DFT results

According to MACE-MPA-0 (machine-learned potential), InGaMgO4 (space group R3m) has a unit cell volume (hexagonal axes) of 253.6 Å³, a number of formula units Z of 3 and a volume per atom of 12.08 Å³.

At the r²SCAN+U level, FeCuPr2O6 (space group P2_1/c, #14) shows a unit cell volume (Z = 2) of 234.4 Å³.